First-principles data

We ran PET-OMAD-S (machine-learned potential) on triclinic Au₂In₃PdSn in P1̄, #2 and found that its unit-cell volume (Z = 2) is 302.6 Å³ and its volume per atom is 21.62 Å³.

When K3WS4 in Pnma is calculated with r2SCAN+rVV10, the unit cell volume is 895.0 Å³ and the number of atoms in the cell is 32.